Q: What does r2SCAN give for Th3Co3Sb4 (space group I-43d, no. 220)?
A: The position of the reflectivity dip is 560 nm and the dip reflectance is 43 %.

Q: What does r²SCAN+rVV10 give for AgCuIn2Se4 (space group I-42m, no. 121)?
A: The position of the reflectivity dip is 500 nm and the dip reflectance is 24 %.

Q: What does r2SCAN give for VCrB (space group Cmcm, no. 63)?
A: The position of the reflectivity dip is 400 nm and the dip reflectance is 54 %.

Q: What does r2SCAN give for Ti3TaAl2C2 (space group P3m1, no. 156)?
A: The position of the reflectivity dip is 540 nm and the dip reflectance is 41 %.